Computed values

Compound  Theory  Remark  Result
Fm-3m LaMg3(110) on Pnma Cd2GeAs4(001), fit 3  r2SCAN+rVV10  this method failed a lab check: work of separation  work of separation per unit area 1.38 J/m^2
BaZnOS(010) with an Ag(100) overlayer  r2SCAN+rVV10  this method failed a lab check: work of separation  work of separation per unit area 0.78 J/m^2
NaScO2(10-11) with a Cu2ZnSiTe4(110) overlayer  r2SCAN+rVV10  -  work of separation per unit area 0.544 J/m^2; shortest interatomic distance across the interface 1.91 Å; interface dipole 2.01 eV
BAs(110) with a SrTiO3(110) overlayer  r2SCAN+rVV10  -  work of separation per unit area 1.09 J/m^2; shortest interatomic distance across the interface 1.41 Å; interface dipole -0.965 eV
W(110)/TeO2(101)  r2SCAN+rVV10  this method failed its lab check  interface separation energy 2.18 J/m^2; adhesion work (no more than twice the surface energy of the metal) 2.18 J/m^2; Young–Dupré contact angle 116 °
Pm-3m MgAu(111) on R3m ZrCl2(0001)  r2SCAN+rVV10  this method failed a lab check: work of separation  work of separation per unit area 0.349 J/m^2
YCuS2(100) with a monoclinic BiVO4(11-1) overlayer  r2SCAN+rVV10  -  work of separation per unit area 0.72 J/m^2; shortest interatomic distance across the interface 2.26 Å; interface dipole -2.20 eV
P42/mnm CrO2(110) on P63mc InN(11-20)  r2SCAN+rVV10  this method failed a lab check: work of separation  work of separation per unit area 1.56 J/m^2
Ti(0001)/Ta2C(01−12)  r2SCAN+rVV10  this method failed its lab check  interface separation energy 4.19 J/m^2; adhesion work (no more than twice the surface energy of the metal) 4.19 J/m^2; Young–Dupré contact angle 42 °
I-42d CuGaSe2(103) on I-42d CuInSe2(103), fit 2  r2SCAN+rVV10  -  work of separation per unit interface area 1.45 J/m^2; shortest interatomic distance across the interface 2.42 Å; interface dipole -0.19 eV
LaMg(111) with a W5Si3(101) overlayer, coincidence cell 2  r2SCAN+rVV10  -  work of separation per unit area 3.17 J/m^2; shortest interatomic distance across the interface 2.61 Å; V_CPD 2.08 eV
P63/mmc CuScO2(10-10) on P63mc InN(11-20)  r2SCAN+rVV10  -  work of separation per unit area 0.832 J/m^2; shortest interatomic distance across the interface 2.05 Å; interface dipole -0.191 eV
ScF3(110) with a PbI2(0001) [4H polytype] overlayer  r2SCAN+rVV10  -  work of separation per unit area 0.11 J/m^2; shortest interatomic distance across the interface 3.36 Å; interface dipole -0.11 eV
HfN(100) with a LaGa2(10-11) overlayer  r2SCAN+rVV10  -  work of separation per unit area 1.55 J/m^2; shortest interatomic distance across the interface 2.50 Å; V_CPD 1.53 eV
Sc(0001)/AlN(11−20)  r2SCAN+rVV10  this method failed its lab check  interface separation energy 2.72 J/m^2; adhesion work (no more than twice the surface energy of the metal) 2.72 J/m^2; Young–Dupré contact angle 35 °
MgF2(110) with an AlN(10-10) overlayer  r2SCAN+rVV10  -  work of separation per unit area 1.60 J/m^2; shortest interatomic distance across the interface 1.79 Å; interface dipole -0.446 eV
NiO(100) with a BaPbO3(121) overlayer  r2SCAN+rVV10  -  work of separation per unit area 1.09 J/m^2; shortest interatomic distance across the interface 1.95 Å
InGaSb2(100) [zincblende (110)] with a Pt2Ge3(100) overlayer  r2SCAN+rVV10  this method failed a lab check: work of separation  work of separation per unit area 1.71 J/m^2
InP(100) with a PrOI(001) overlayer  r2SCAN+rVV10  -  work of separation per unit area 0.341 J/m^2; shortest interatomic distance across the interface 3.39 Å; interface dipole -0.416 eV
ScAl3N4(010) [wurtzite (11-20)] with a CuAl2(211) overlayer  r2SCAN+rVV10  this method failed a lab check: work of separation  work of separation per unit area 2.03 J/m^2
P-3m1 Ti2O(0001) on Fm-3m Cu(111)  r2SCAN+rVV10  -  work of separation per unit area 4.08 J/m^2; shortest interatomic distance across the interface 2.43 Å; V_CPD -0.172 eV
SrTiO3(100) with a Ca2ZnN2(001) overlayer  r2SCAN+rVV10  -  work of separation per unit area 1.33 J/m^2; shortest interatomic distance across the interface 1.97 Å; interface dipole -2.93 eV
Fm-3m NiSi2(111) on I4/mmm BaO2(001)  r2SCAN+rVV10  this method failed a lab check: work of separation  work of separation per unit area 2.70 J/m^2
Fm-3m Ac(100) on R-3m Ba3P2O8(0001)  r2SCAN+rVV10  this method failed a lab check: work of separation  work of separation per unit area 0.393 J/m^2
ZnSiO3(100) with a Ti2AlN(0001) overlayer  r2SCAN+rVV10  this method failed a lab check: work of separation  work of separation per unit area 2.28 J/m^2
ZnGeN2(120) with a LaZn5(10-10) overlayer  r2SCAN+rVV10  this method failed a lab check: work of separation  work of separation per unit area 2.88 J/m^2
Im-3m W(110) on Fm-3m ThGe(100)  r2SCAN+rVV10  -  work of separation per unit area 3.40 J/m^2; shortest interatomic distance across the interface 2.55 Å; V_CPD 1.09 eV
TiSi(210) with a MgAg(100) overlayer  r2SCAN+rVV10  -  work of separation per unit area 1.90 J/m^2; shortest interatomic distance across the interface 2.43 Å; V_CPD -0.22 eV
Al(110) with a CoGa(110) overlayer  r2SCAN+rVV10  -  work of separation per unit area 3.27 J/m^2; shortest interatomic distance across the interface 2.43 Å; V_CPD 0.828 eV
Ba3P2O8(01-15) with a TaB2(0001) overlayer, coincidence cell 2  r2SCAN+rVV10  this method failed a lab check: work of separation  work of separation per unit area 1.22 J/m^2
TiN(001) on MgAl2O4(001) (spinel structure)  r2SCAN+rVV10  this method failed a lab check: a work of adhesion's change between two substrates  interface separation energy 2.38 J/m^2; adhesion work (no more than twice the surface energy of the metal) 2.38 J/m^2
Ba3V2O8(0001) with a Li2O(111) overlayer  r2SCAN+rVV10  -  work of separation per unit area 0.863 J/m^2; shortest interatomic distance across the interface 1.89 Å; interface dipole 1.50 eV